First-principles data

At the r2SCAN+rVV10 level, AgMgGaSe₃ [No. 122] shows a bulk modulus B of 56 GPa.
At the GFN1-xTB (tight binding) level, ordered Ge₀.₂Si₀.₈ [No. 141] shows a bulk modulus B of 82 GPa.
According to r2SCAN+rVV10, Cu₃VSeS₃ [No. 31] has a bulk modulus B of 89 GPa.
At the r2SCAN+U+rVV10 level, TiMoF8 [P-3] shows a bulk modulus B of 20 GPa.
According to PBEsol, Al₃Si₂ [No. 51] has a bulk modulus B of 84 GPa.
According to r²SCAN, Sr₂InGaS₅ [No. 36] has a bulk modulus B of 50 GPa.
At the PBEsol level, BaPbHf2O6 [Imm2] shows a bulk modulus B of 148 GPa.
At the r²SCAN level, Sc2MgC [R-3m] shows a bulk modulus B of 68 GPa.
At the r²SCAN level, Zr₃N₂S [No. 194] shows a bulk modulus B of 211 GPa.
According to r2SCAN+U, Ag₄Ni₃Sb₂O₁₀ [No. 12] has a bulk modulus B of 123 GPa.
According to r2SCAN+rVV10, C16H20N2 [P21/c] has a bulk modulus B of 12 GPa.
According to PET-OMAD-S (machine-learned potential), Pd5SnGa [P4/mmm] has a bulk modulus B of 157 GPa.
At the r²SCAN level, Ba2InO4 [I4/mmm] shows a bulk modulus B of 96 GPa.
According to r²SCAN, Ca₃Pd₂In₃Ge [No. 189] has a bulk modulus B of 60 GPa.
According to r²SCAN, Ti3Rh2In3 [P-62m] has a bulk modulus B of 136 GPa.
According to r²SCAN, monoclinic Pt₃Si has a bulk modulus B of 219 GPa.
According to r²SCAN, La₈AgAu₂ [No. 12] has a bulk modulus B of 36 GPa.
According to r²SCAN, L21 PrCu₂In has a bulk modulus B of 85 GPa.
At the r²SCAN level, Sr₃MgIn₁₂ [No. 123] shows a bulk modulus B of 31 GPa.
According to r²SCAN, Au₃Zn [No. 64] has a bulk modulus B of 145 GPa.
At the r2SCAN+U level, Ag₅Fe₂F₁₂ [No. 12] shows a bulk modulus B of 57 GPa.
According to r2SCAN+rVV10, ZrFeSi [No. 62] has a bulk modulus B of 155 GPa.
At the WC level, LaGa₂Si₂ [No. 164] shows a bulk modulus B of 75 GPa.
At the r²SCAN level, YAgGe [P-62m] shows a bulk modulus B of 91 GPa.
At the r²SCAN level, LaCoZr₂N₄ [No. 63] shows a bulk modulus B of 201 GPa.
At the SG4 level, Ti₃SiC [No. 221] shows a bulk modulus B of 175 GPa.
According to r²SCAN, ZrVGe [No. 139] has a bulk modulus B of 133 GPa.
According to SevenNet-l3i5 (machine-learned potential), Fe₃Ni₃C₂ [No. 150] (periodic 1/1 multilayer) has a bulk modulus B of 203 GPa.
At the r2SCAN+rVV10 level, C2H3CdCl2N3S [P21/c] shows a bulk modulus B of 20 GPa.
At the PET-MAD-S 1.6 (machine-learned potential) level, NbSi₅C₆ [No. 115] shows a bulk modulus B of 195 GPa.
According to r²SCAN, Ni₂PdSe₄ [No. 227] has a bulk modulus B of 99 GPa.
According to PET-OMat-S (machine-learned potential), MnTiSb₂ [No. 164] (lattice parameters set to MnHfSb₂ values) has a bulk modulus B of 44 GPa.